Simulation summary

Within r2SCAN, Ti$_2$Ni$_3$Zn$_2$ [R$\bar{3}$m] is found to have a bare conduction-electron plasma energy E$_p$ of 2.93 eV, a minimum unscreened ħω_p over polarizations of 2.80 eV, a lowest plasmon energy ħω_pl of 13.44 eV, a solar absorptance of an opaque sample of 45 %, a luminous transmittance of a 10 nm thick film of 25 % and a hyperbolic bandwidth of 0.00 eV.
Within r2SCAN, Sc3Pt2Ga [P4/mmm] is found to have a bare conduction-electron plasma energy E$_p$ of 4.85 eV, a minimum unscreened ħω_p over polarizations of 3.45 eV, a lowest plasmon energy ħω_pl of 13.06 eV, a −ε′/ε″ (633 nm) of 0.37, a solar absorptance of an opaque sample of 40 % and a luminous transmittance of a 10 nm thick film of 36 %.
Within r2SCAN, Pd$_9$Au$_2$Sn [P4/mmm] is found to have a bare conduction-electron plasma energy E$_p$ of 3.96 eV, a minimum unscreened ħω_p over polarizations of 3.56 eV, a −ε′/ε″ (633 nm) of 0.65, a solar absorptance of an opaque sample of 31 %, a luminous transmittance of a 10 nm thick film of 28 % and a hyperbolic bandwidth of 0.00 eV.
Sc$_2$Ge [P4/nmm] was studied in r2SCAN, where its bare conduction-electron plasma energy E$_p$ equals 2.17 eV, its minimum unscreened ħω_p over polarizations equals 1.99 eV, its lowest plasmon energy ħω_pl equals 15.22 eV, its solar absorptance of an opaque sample equals 52 %, its luminous transmittance of a 10 nm thick film equals 22 % and its hyperbolic bandwidth equals 0.00 eV.